1. ordered Mg0.375Zn0.625O [Pm, No. 6]: PBEsol mixing enthalpy with respect to R3m ZnO and R3m MgO -8.473 meV/atom